r2SCAN+rVV10 with HSE06 band edges run on zirconium diselenide/hafnium diselenide vdW heterojunction (remark: this method failed a lab check: barrier for holes) finished: valence band lineup (HfSe2 measured from ZrSe2) = 0.097 eV
r2SCAN+rVV10 with HSE06 band edges run on PdSe2 on WSeTe (remark: this method failed a lab check: barrier for holes) finished: valence band lineup (WSeTe measured from PdSe2) = 1.18 eV
r2SCAN+rVV10 with HSE06 band edges run on tellurium dioxide/hafnium disulfide vdW heterojunction (remark: this method failed a lab check: barrier for holes) finished: valence band lineup (HfS2 measured from TeO2) = -0.251 eV
r2SCAN+rVV10 with HSE06 band edges run on MoSeTe on Mo0.5W0.5Se2 (remark: this method failed a lab check: barrier for holes) finished: valence band lineup (Mo0.5W0.5Se2 measured from MoSeTe) = -0.389 eV
r2SCAN+rVV10 with HSE06 band edges run on WTeS/MoSi2N4 vdW heterojunction (remark: this method failed a lab check: barrier for holes) finished: valence band lineup (MoSi2N4 measured from WTeS) = 0.0339 eV
r2SCAN+rVV10 with HSE06 band edges run on bismuth triiodide/In2Se3-down vdW heterojunction (remark: this method failed a lab check: barrier for holes) finished: valence band lineup (In2Se3-down measured from BiI3) = 1.310 eV
r2SCAN+rVV10 with HSE06 band edges run on cadmium iodide/bismuth telluride vdW heterojunction (remark: this method failed a lab check: barrier for holes) finished: valence band lineup (Bi2Te3 measured from CdI2) = 1.06 eV
r2SCAN+rVV10 with HSE06 band edges run on PtSeTe/WSi2N4 vdW heterojunction (remark: this method failed a lab check: barrier for holes) finished: valence band lineup (WSi2N4 measured from PtSeTe) = -0.938 eV
r2SCAN+rVV10 with HSE06 band edges run on ZrSeS on PdSe2 (remark: this method failed a lab check: barrier for holes) finished: valence band lineup (PdSe2 measured from ZrSeS) = 0.204 eV
r2SCAN+rVV10 with HSE06 band edges run on Mo0.75W0.25S2/platinum ditelluride vdW heterojunction (remark: this method failed a lab check: barrier for holes) finished: valence band lineup (PtTe2 measured from Mo0.75W0.25S2) = 1.50 eV
r2SCAN+rVV10 with HSE06 band edges run on HfS2 on MoSi2N4 (remark: this method failed a lab check: barrier for holes) finished: valence band lineup (MoSi2N4 measured from HfS2) = 0.929 eV
r2SCAN+rVV10 with HSE06 band edges run on PtSeTe on PtSeS (remark: this method failed a lab check: barrier for holes) finished: valence band lineup (PtSeS measured from PtSeTe) = -1.54 eV
r2SCAN+rVV10 with HSE06 band edges run on tungsten diselenide/hafnium trisulfide vdW heterojunction (remark: this method failed a lab check: barrier for holes) finished: valence band lineup (HfS3 measured from WSe2) = -1.28 eV
r2SCAN+rVV10 with HSE06 band edges run on platinum ditelluride/tungsten diselenide vdW heterojunction (remark: this method failed a lab check: barrier for holes) finished: valence band lineup (WSe2 measured from PtTe2) = -0.651 eV
r2SCAN+rVV10 with HSE06 band edges run on YOI on Bi2Se3 (remark: this method failed a lab check: barrier for holes) finished: valence band lineup (Bi2Se3 measured from YOI) = 0.558 eV
r2SCAN+rVV10 with HSE06 band edges run on hafnium disulfide/PtSeS vdW heterojunction (remark: this method failed a lab check: barrier for holes) finished: valence band lineup (PtSeS measured from HfS2) = 0.153 eV